| compound | symmetry | functional | result |
|---|---|---|---|
| YAsTe | P4/nmm, tetragonal | r2SCAN+rVV10 | unit-cell volume (Z = 2) 149.3 Å³ |
| BaMgPb | P4/nmm | HSE | unit cell volume 205.2 Å³; number of formula units Z 2; volume per atom 34.20 Å³ |
| BaCaZnTe3 | Cmcm, orthorhombic | HSE | cell volume V 810.4 Å³; number of formula units Z 4 |
| NaMo2O2(PO4)(P2O7) | P-1 | r2SCAN+U | unit cell volume 508.1 Å³; number of atoms in the cell 38 |
| ScAlF6 | R-3, rhombohedral | r²SCAN | cell volume (hexagonal axes) 312.7 Å³; number of formula units Z 3 |
| LaAg2Ga2 | I4/mmm, tetragonal | GGA-PBEsol | cell volume 204.0 Å³; number of atoms in the cell 10; volume per atom 20.40 Å³ |
| SrBi2Nb2O9 | Cmc21 | BLYP | volume of the unit cell (Z = 4) 850.1 Å³ |
| MgZr | R-3m, rhombohedral | GGA-PBEsol | unit cell volume (hexagonal axes) 130.3 Å³; number of formula units Z 3 |
| Co6OF11 | Amm2, orthorhombic | r2SCAN+U | unit cell volume (Z = 2) 412.9 Å³ |
| ReB2 | Pmmn | PET-OMat-S (machine-learned potential) | unit cell volume 55.06 Å³; number of atoms in the cell 6 |
| KCaInCl6 | P-31c | r2SCAN+rVV10 | volume of the conventional unit cell 528.7 Å³; number of formula units Z 2 |
| Pd4CuIn | F-43m, cubic | GGA-PBEsol | cell volume 386.5 Å³; number of atoms in the cell 24 |